| compound | space group | case | theory | remark | result |
|---|---|---|---|---|---|
| MoLa2SiO8 | P21/c | - | r2SCAN shifted to the HSE06 gap | - | threshold energy for direct absorption of 1 per micrometer 4.35 eV; calculated excess of the optical onset over the energy gap 0.19 eV; threshold energy for direct absorption of 10 per micrometer 5.25 eV; direct absorption coefficient at 589 nm 0.00 per μm; ideal solar cell efficiency η (thickness L = 0.5 μm, direct absorption) 0.0 % |
| Er3Pt4 | R-3 | - | r²SCAN | - | ⟨q_Bader⟩(Er) 1.71 e; ⟨q_Bader⟩(Pt) -1.28 e |
| ZnCaBaP2 | Cmc21 | phosphorus vacancy (V_P), on the 4a site, fractional coordinates 0, 0.45, 0.51 | r2SCAN+rVV10 with HSE06 band edges | further charges may be stable | (2+/+) double donor level above the valence band 0.46 eV; (2+/+) double donor level below the conduction band 0.73 eV; (+/0) donor level above the valence band 1.18 eV; (+/0) donor level below the conduction band 0.02 eV |
| IrLi6RbO6 | R-3m | - | r²SCAN | - | ΔE_hull 4 meV/atom; crystal binding energy relative to isolated atoms 4.20 eV atom⁻¹; theoretical density 4.95 g/cm3; formation energy with SOC -1.755 eV atom⁻¹ |
| YMgNi17 | R3m | - | r²SCAN | - | density of states at the Fermi level 0.98 per eV per atom |
| AlY2N3 | Immm | under biaxial strain of +0.8% in the (010) plane | r2SCAN+D3(BJ)-ATM | - | lowest optical phonon frequency at Γ (imaginary shown as negative) -290.2 cm⁻¹; one-third of the trace of the high-frequency dielectric tensor 7.696; static refractive index n(0) averaged over directions 2.774 |
| C12H8BrCuN2 | P-1 | - | r2SCAN+rVV10 | - | per-atom electron population of the occupied C(2p) states 2.5; band center ε_2p − E_VBM of occupied C states -6.26 eV; per-atom electron population of the occupied Br(4p) states 5.7; band center ε_4p − E_VBM of occupied Br states -2.80 eV |
| MnSr4F10 | I4/m | - | HSE | - | largest magnitude of the magnetisation integrated over one Mn-centred atomic sphere 4.49 Bohr magnetons |
| PdFe2Se4 | C2/m | - | r²SCAN | - | ħω_p 2.15 eV; square root of the mean-square Fermi velocity 2.27 ×10⁵ m/s; product of resistivity and mean free path 27.3 ×10⁻¹⁶ Ω m²; smallest principal plasma frequency 1.54 eV; maximum plasma frequency 2.48 eV; ρλ along the most favorable axis 21.2 ×10⁻¹⁶ Ω m² |
| InAuI4 | I-4 | in the unit cell of AgInI4 | HSE | - | calculated bandgap energy 2.64 eV |
| NbTaCaO6 | P-31c | negative charge carriers (e⁻) | r2SCAN+SOC | The electrons are so heavy that they may hop rather than move in bands, which the calculation assumes | maximum PF/τ at 300 K 8.8 ×10¹⁰ W/(m K² s); maximum PF/τ at 600 K 11 ×10¹⁰ W/(m K² s); maximum PF/τ at 900 K 13 ×10¹⁰ W/(m K² s) |
| SnGa3Ir4Sr2 | P-4m2 | - | r²SCAN | - | shear modulus G 39.3 GPa; modulus of elasticity 106 GPa; Poisson's ratio 0.35; theoretical density 10.7 g/cm3; bulk modulus B 119 GPa; universal anisotropy index A^U 0.14 |
| Ru5CuAl6 | Immm | - | r²SCAN | - | unscreened Drude plasma frequency ħω_p 4.16 eV; smallest principal value of unscreened ħω_p 3.20 eV; lowest plasmon excitation energy 23.50 eV; percentage of solar radiation absorbed by an opaque slab 44 %; daylight transmittance of a 10 nm film 33 %; width of the hyperbolic frequency range 0.00 eV |
| shandite-type Pb2Rh3Se2 | - | - | PBEsol+SOC | - | superconducting gap Δ 0.14 meV; λ_L 88 nm; coherence length ξ 350 nm; Sommerfeld constant γ including the electron-phonon factor (1 + λ) 12 mJ/(K² mol of formula units); N(E_F) for both spins 0.47 per eV per atom; Drude plasma frequency 2.8 eV |
| CdCaAsH | P63mc | [11-20] axis strained uniaxially by +1.5% | r2SCAN+D3(BJ) | - | lowest optical phonon frequency at Γ (imaginary shown as negative) 61.30 cm⁻¹; one-third of the trace of the high-frequency dielectric tensor 8.209; static refractive index n(0) averaged over directions 2.865 |
| HfN(100)/BaSi2O5(100) stack | - | - | r2SCAN+rVV10 | this method failed a lab check: work of separation | separation work 0.40 J/m2 |
| Hf2ZrGeO8 | I-42m | - | r²SCAN | - | piezoelectric stress coefficient e_33 maximized over crystal orientation 2.50 C/m²; absolute value of the hydrostatic piezoelectric charge coefficient 0.0 pC/N; largest longitudinal piezoelectric voltage constant 181 mV m/N; max. thickness-mode k² 10.0 %; largest squared electromechanical coupling factor for thickness-shear vibration 78.2 %; largest thin-film piezoelectric coefficient e_31,f 8.42 C/m² |
| GaAs/In0.25Al0.375Ga0.375As heterojunction, strained to GaAs (001) | - | - | HSE06+SOC | - | conduction band offset (In0.25Al0.375Ga0.375As relative to GaAs) 0.110 eV; valence band offset (GaAs relative to In0.25Al0.375Ga0.375As) 0.103 eV; calculated bandgap of GaAs 1.304 eV; calculated bandgap of In0.25Al0.375Ga0.375As 1.517 eV |
| Cd3TeS2 | Fdd2 | fluorine substituting for tellurium (F_Te) | HSE | - | (+/0) donor level above the valence band 1.65 eV; (+/0) donor level below the conduction band 0.02 eV |
| LaKI4 | P2/m | - | r2SCAN+rVV10, harmonic | - | minimum optical phonon frequency at q = 0 (r2SCAN, imaginary given as negative) 18 cm⁻¹; ω_max(Γ) (r2SCAN, no LO-TO splitting) 157 cm⁻¹; ω_min at cell-doubling q-points (r2SCAN, negative if imaginary) -6 cm⁻¹; maximum phonon wavenumber at the r2SCAN level 174 cm⁻¹ |
| BaSi7N10 | Pc | negative charge carriers (e⁻) | HSE06+SOC | - | maximum PF/τ at 300 K 4.3 ×10¹⁰ W/(m K² s); maximum PF/τ at 600 K 10 ×10¹⁰ W/(m K² s); maximum PF/τ at 900 K 16 ×10¹⁰ W/(m K² s) |
| ordered Sn0.0625Si0.4375Ge0.5 | Amm2 | neutral tin on the silicon site (Sn_Si) (site 3 of 4), calculated in a cell of 48 atoms | HSE | - | calculated largest spacing between adjacent energy levels near the Fermi level 0.983 eV; calculated energy separation between the highest filled and lowest empty states 0.983 eV |
| GdLa3O | Pm-3m | - | r2SCAN+rVV10 | - | real permittivity ε′ at 633 nm -11; imaginary part of the dielectric constant at a wavelength of 633 nm 17 |
| SnZn2SiN4 | Pmn21 | - | r²SCAN | - | u_rms(Zn) along a at 298 K 0.073 Å; root-mean-square displacement of zinc atoms along b at 298 K 0.067 Å; 298 K rms displacement ⟨u_c²⟩^(1/2) of zinc atoms 0.071 Å; u_rms(Sn) along a at 298 K 0.058 Å; root-mean-square displacement of tin atoms along b at 298 K 0.060 Å; 298 K rms displacement ⟨u_c²⟩^(1/2) of tin atoms 0.060 Å |
| Bi2AlScO6 | Cm | - | r²SCAN | - | average nearest-neighbor distance around Sc (CN = 6) 2.105 Å; average nearest-neighbor distance around Al (CN = 6) 1.952 Å |
| Zn4Cd4S5Se3 | P3m1 | - | GGA-PBEsol | - | formation energy -0.65 eV atom⁻¹ |
| PtNiCo2La2 | Pmma | 1/1 SL | PET-OMat-S (machine-learned potential) | - | shear modulus (VRH average) 27.38 GPa; VRH-averaged elastic modulus E 74.52 GPa; isotropic Poisson ratio (VRH) 0.361; longitudinal sound speed in the polycrystalline material 3.764 km s⁻¹; shear sound speed (polycrystalline) 1.756 km s⁻¹; Debye temperature from elastic constants 216.0 K |
| In2SeS | Imm2 | sheet, 2 layers | PET-OMAD-S+D3(BJ) (machine-learned potential) | - | cleaving energy 0.49 J/m2 |
| Sc4NiCu2Ag | R-3m | - | r²SCAN | - | ħω_p 4.78 eV; square root of the mean-square Fermi velocity 4.83 ×10⁵ m/s; product of resistivity and mean free path 10.9 ×10⁻¹⁶ Ω m²; smallest principal plasma frequency 4.67 eV; maximum plasma frequency 4.83 eV; ρλ along the most favorable axis 10.7 ×10⁻¹⁶ Ω m² |
| Sc2Ag5F12 | C2/m | - | r²SCAN | - | per-atom electron population of the occupied Ag(4d) states 9.8; band center ε_4d − E_VBM of occupied Ag states -1.52 eV; per-atom electron population of the occupied Sc(3d) states 1.0; band center ε_3d − E_VBM of occupied Sc states -4.50 eV; per-atom electron population of the occupied F(2p) states 5.6; band center ε_2p − E_VBM of occupied F states -3.89 eV |
| Zn2PtBa6 | P21/c | - | r²SCAN | - | calculated bandgap energy 0.00 eV |
| Al2MnI4Br4 | C2/m | - | r2SCAN+U+rVV10 shifted to the HSE06 gap | - | threshold energy for direct absorption of 1 per micrometer 4.40 eV; calculated excess of the optical onset over the energy gap 0.50 eV; threshold energy for direct absorption of 10 per micrometer 4.69 eV; direct absorption coefficient at 589 nm 0.00 per μm; ideal solar cell efficiency η (thickness L = 0.5 μm, direct absorption) 0.0 % |